First-principles data

1. NaBa2Sn2As4 (C2/m, #12): r²SCAN magnetic moment 0.00 μB per formula unit
2. Mn2CSb (P6_3/mmc, #194): SCAN (remark: another spin order may be lower) net moment 5.19 μB/formula unit
3. NaPdInF6 (P-31c, #163): r²SCAN magnetic moment 2.00 μB/formula unit
4. Pb2Pa2O7 (Fd-3m, #227): r²SCAN magnetic moment 0.00 μB/formula unit
5. Ni10ZnP3 (P-3m1): r²SCAN total spin moment 0.00 μB per formula unit
6. CuNb2O6 (Immm, #71): r2SCAN+U magnetic moment per formula unit 0.00 μB
7. PaCo3B2 (P6/mmm): r²SCAN magnetic moment per formula unit 0.7 μB
8. LiCa4B3N6 (Im-3m, #229): r²SCAN total magnetic moment 0.00 μB/formula unit
9. CdSnP8 (P-1, #2): r2SCANh net moment 0.00 μB/formula unit
10. Ta2MnFe (P4/mmm, #123): r²SCAN total spin moment 0.9 μB/formula unit
11. BiBr (Cmcm, #63): r²SCAN net moment 0.00 μB/formula unit
12. CoMn3O4 (Cmmm, #65): r2SCAN+U net moment per formula unit 0.00 μB
13. GdPd2Si (Pnma, #62): HISS net moment 7.15 μB per formula unit
14. YAgS2 (P-42_1m, #113): r2SCAN+rVV10 magnetic moment 0.00 μB per formula unit
15. NaOsF6 (C2, #5): HSE06 (remark: another spin order may be lower) net moment per formula unit 3.00 μB
16. BaCu2Te2 (Pnma, #62): r²SCAN net magnetic moment 0.00 μB per formula unit